According to r2SCAN, CrIr7 in Fm-3m, #225 has a magnetic moment of 1.89 μB/formula unit.

According to r2SCAN+D4, BiSc3S6 in C2/c, #15 has a total magnetic moment per formula unit of 0.00 μB.

According to PBEsol, OsTlBr6 in R-3m has a net magnetic moment of 0.00 μB/formula unit.

At the r2SCAN level, zinc blende MnSe shows a magnetic moment of 0.00 μB/formula unit.

At the HSE06 level, Cu2MnI4 in Fmm2 shows a magnetic moment of 0.00 μB/formula unit.

According to r2SCAN, Ti6C in R-3m, #166 has a total spin moment per formula unit of 0.00 μB.

At the B3LYP level, BiRh15(BO3)16 in R-3 shows a total magnetic moment per formula unit of 0.00 μ_B.

According to r2SCAN, Sc16Co24Ir7Pd in C2/m, #12 has a total magnetic moment per formula unit of 0.00 μ_B.

According to r2SCAN+rVV10, CuBr in P-3m1, #164 has a total spin moment of 0.00 μB/formula unit.

At the r2SCAN level, shandite Rh3Sn2S2 in R-3m, #166 shows a magnetic moment per formula unit of 0.54 μB.

According to r2SCAN, Hf2TaOs4In in P4/mmm, #123 has a total spin moment per formula unit of 0.00 μB.

According to r2SCAN, La10Ga3Ge3 in P-62m, #189 has a total magnetic moment per formula unit of 0.72 μB.

According to r2SCAN+D4, WO2Cl2 in Pmc21, #26 has a magnetic moment of 0.00 μB per formula unit.

At the r2SCAN+rVV10 level, Li2ZrBi2 in P-3m1 shows a net magnetic moment of 0.00 μB/formula unit.

According to r2SCAN, CeNi in Cmcm, #63 has a total spin moment of 0.89 μB per formula unit.

According to r2SCAN+rVV10, La4AlSbN in Cmcm, #63 has a magnetic moment of 0.60 μB per formula unit.

According to r2SCAN, CoPtPdNi in Pmmm (remark: another spin order may be lower) has a total spin moment of 3.89 μB per formula unit.

At the HSE06 level, Li3(BF4)F2 in C2, #5 shows a net magnetic moment of 0.00 μB per formula unit.

At the r2SCAN level, Hf2NbWC4 in P63/mmc, #194 shows a magnetic moment of 0.00 μB per formula unit.

At the r2SCAN level, MnCo2Pt9 in P4/mmm, #123 shows a total magnetic moment per formula unit of 10.86 μ_B.

According to r2SCAN, MgSi2B12 in Aem2, #39 has a total spin moment of 0.00 μB/formula unit.

At the PBEsol level, ZrRuSi in Pnma shows a total spin moment per formula unit of 0.00 μB.

According to r2SCAN+U, NaLiFe2Si4O12 in C2, #5 has a net moment per formula unit of 0.00 μB.

At the r2SCAN level, UNpWB6 in Pbam, #55 shows a total magnetic moment of 0.00 μB per formula unit.